Crystal	Symmetry	Functional	Result
C3H6Br2Cu2N6	#11	r2SCAN+rVV10	absolute value of the nuclear quadrupole coupling constant of bromine 97.4 MHz; position of the highest-frequency peak in the bromine NQR spectrum 53.3 MHz
CuZrVS4	Imma	r2SCAN	absolute value of the nuclear quadrupole coupling constant of zirconium 7.56 MHz; position of the highest-frequency peak in the zirconium NQR spectrum 2.26 MHz; V-site Vzz 3.84 ×10²¹ V/m²; EFG asymmetry parameter η at the V site 0.67; absolute value of the nuclear quadrupole coupling constant of vanadium 4.83 MHz; position of the highest-frequency peak in the vanadium NQR spectrum 0.985 MHz
Rb2KInCl6	P21/c	r2SCAN+rVV10	absolute value of the nuclear quadrupole coupling constant of potassium 0.581 MHz; position of the highest-frequency peak in the potassium NQR spectrum 0.303 MHz; In-site Vzz 1.01 ×10²¹ V/m²; EFG asymmetry parameter η at the In site 0.54; absolute value of the nuclear quadrupole coupling constant of indium 18.9 MHz; position of the highest-frequency peak in the indium NQR spectrum 3.07 MHz
B1 La2 Pd1 Pt6	#166	r2SCAN	absolute value of the nuclear quadrupole coupling constant of palladium 183 MHz; position of the highest-frequency peak in the palladium NQR spectrum 55.0 MHz; EFG asymmetry parameter η at the B site 0.00; position of the highest-frequency peak in the boron NQR spectrum 0.078 MHz
KCuPaS4	P21/m	r2SCAN	absolute value of the nuclear quadrupole coupling constant of copper 24.0 MHz; position of the highest-frequency peak in the copper NQR spectrum 13.4 MHz
LuAlCO	P63mc	r2SCAN	absolute value of the nuclear quadrupole coupling constant of oxygen 1.26 MHz; position of the highest-frequency peak in the oxygen NQR spectrum 0.377 MHz
BiIn2GaS6	P21/m	r2SCAN+rVV10	absolute value of the nuclear quadrupole coupling constant of gallium 15.1 MHz; position of the highest-frequency peak in the gallium NQR spectrum 8.18 MHz
Ga1 Mg1 Rb2 Sb2	#72	r2SCAN+rVV10	absolute value of the nuclear quadrupole coupling constant of magnesium 0.969 MHz; position of the highest-frequency peak in the magnesium NQR spectrum 0.257 MHz; Sb-site Vzz 15.0 ×10²¹ V/m²; EFG asymmetry parameter η at the Sb site 0.92; absolute value of the nuclear quadrupole coupling constant of antimony 197 MHz; position of the highest-frequency peak in the antimony NQR spectrum 52.8 MHz
O2 Pb1 Y2	#139	r2SCAN	absolute value of the nuclear quadrupole coupling constant of oxygen 0.758 MHz; position of the highest-frequency peak in the oxygen NQR spectrum 0.227 MHz
In3 Pt1 Sc3 Sn2	#189	r2SCAN	absolute value of the nuclear quadrupole coupling constant of indium 195 MHz; position of the highest-frequency peak in the indium NQR spectrum 32.4 MHz; Sn-site Vzz -13.1 ×10²¹ V/m²; EFG asymmetry parameter η at the Sn site 0.00
CrTa2O6	P21/c	r2SCAN+U	absolute value of the nuclear quadrupole coupling constant of tantalum 881 MHz; position of the highest-frequency peak in the tantalum NQR spectrum 187 MHz
CaCe2S2F4	I4/mmm	r2SCAN	absolute value of the nuclear quadrupole coupling constant of sulfur 3.64 MHz; position of the highest-frequency peak in the sulfur NQR spectrum 1.82 MHz; F-site Vzz -1.21 ×10²¹ V/m²; EFG asymmetry parameter η at the F site 0.44
C1 N1 P2 Ti4	#164	r2SCAN	absolute value of the nuclear quadrupole coupling constant of nitrogen 0.036 MHz; position of the highest-frequency peak in the nitrogen NQR spectrum 0.027 MHz
K2 Mo1 O8 P1 Yb1	#73	r2SCAN	absolute value of the nuclear quadrupole coupling constant of molybdenum 1.69 MHz; position of the highest-frequency peak in the molybdenum NQR spectrum 0.466 MHz; P-site Vzz 1.74 ×10²¹ V/m²; EFG asymmetry parameter η at the P site 0.09
La2 Ni9 Zr1	#166	r2SCAN	absolute value of the nuclear quadrupole coupling constant of zirconium 43.7 MHz; position of the highest-frequency peak in the zirconium NQR spectrum 13.1 MHz
Ag2 Mn1 O6 Tl2	#12	r2SCAN	absolute value of the nuclear quadrupole coupling constant of manganese 24.2 MHz; position of the highest-frequency peak in the manganese NQR spectrum 7.19 MHz
Ca2 Pt4 Sb1 Sn3	#115	r2SCAN	absolute value of the nuclear quadrupole coupling constant of antimony 173 MHz; position of the highest-frequency peak in the antimony NQR spectrum 51.9 MHz
C10H6N2O6Re2	#11	r2SCAN+rVV10	absolute value of the nuclear quadrupole coupling constant of nitrogen 3.41 MHz; position of the highest-frequency peak in the nitrogen NQR spectrum 3.00 MHz
Ba1 La1 Pd1 Sr2	#123	r2SCAN	absolute value of the nuclear quadrupole coupling constant of strontium 69.7 MHz; position of the highest-frequency peak in the strontium NQR spectrum 11.6 MHz; La-site Vzz -8.77 ×10²¹ V/m²; EFG asymmetry parameter η at the La site 0.00; absolute value of the nuclear quadrupole coupling constant of lanthanum 43.7 MHz; position of the highest-frequency peak in the lanthanum NQR spectrum 9.36 MHz
LiPaPd2As2	P-3m1	r2SCAN	absolute value of the nuclear quadrupole coupling constant of arsenic 34.7 MHz; position of the highest-frequency peak in the arsenic NQR spectrum 17.4 MHz
C5H9NO3S	#19	r2SCAN+rVV10	absolute value of the nuclear quadrupole coupling constant of sulfur 39.7 MHz; position of the highest-frequency peak in the sulfur NQR spectrum 21.2 MHz
Rb2 S6 Sb2 U1	#12	r2SCAN+rVV10	absolute value of the nuclear quadrupole coupling constant of antimony 37.2 MHz; position of the highest-frequency peak in the antimony NQR spectrum 10.8 MHz
CaSc2Cu4Si4	Immm	r2SCAN	absolute value of the nuclear quadrupole coupling constant of scandium 11.3 MHz; position of the highest-frequency peak in the scandium NQR spectrum 2.41 MHz; Cu-site Vzz -1.51 ×10²¹ V/m²; EFG asymmetry parameter η at the Cu site 0.67; absolute value of the nuclear quadrupole coupling constant of copper 8.04 MHz; position of the highest-frequency peak in the copper NQR spectrum 4.31 MHz
Cs3 K1 Te6 Th2	#12	r2SCAN+rVV10	absolute value of the nuclear quadrupole coupling constant of thorium 820 MHz; position of the highest-frequency peak in the thorium NQR spectrum 221 MHz
Pd3CuGa	Cmcm	r2SCAN	absolute value of the nuclear quadrupole coupling constant of gallium 2.77 MHz; position of the highest-frequency peak in the gallium NQR spectrum 1.39 MHz
Cr3 Ge1 Ta2	#194	r2SCAN	absolute value of the nuclear quadrupole coupling constant of chromium 20.0 MHz; position of the highest-frequency peak in the chromium NQR spectrum 10.2 MHz; Ge-site Vzz -9.09 ×10²¹ V/m²; EFG asymmetry parameter η at the Ge site 0.00; absolute value of the nuclear quadrupole coupling constant of germanium 43.1 MHz; position of the highest-frequency peak in the germanium NQR spectrum 7.18 MHz
As2 Fe2 Y1	#139	r2SCAN	absolute value of the nuclear quadrupole coupling constant of arsenic 46.2 MHz; position of the highest-frequency peak in the arsenic NQR spectrum 23.2 MHz
Ge1 Ru2 Si1	#123	r2SCAN	absolute value of the nuclear quadrupole coupling constant of germanium 3.63 MHz; position of the highest-frequency peak in the germanium NQR spectrum 0.606 MHz; Si-site Vzz -0.34 ×10²¹ V/m²; EFG asymmetry parameter η at the Si site 0.00
Hf6CoGa2	P-62m	r2SCAN	absolute value of the nuclear quadrupole coupling constant of gallium 39.0 MHz; position of the highest-frequency peak in the gallium NQR spectrum 19.5 MHz
Bi1 Mg5 Sb2	#71	r2SCAN+rVV10	absolute value of the nuclear quadrupole coupling constant of antimony 152 MHz; position of the highest-frequency peak in the antimony NQR spectrum 44.3 MHz
Al2 Pt8 Zr1	#71	r2SCAN	absolute value of the nuclear quadrupole coupling constant of aluminum 5.69 MHz; position of the highest-frequency peak in the aluminum NQR spectrum 1.54 MHz
Cl3 Co1 Li1	#11	r2SCAN+U+rVV10	absolute value of the nuclear quadrupole coupling constant of cobalt 4.97 MHz; position of the highest-frequency peak in the cobalt NQR spectrum 1.03 MHz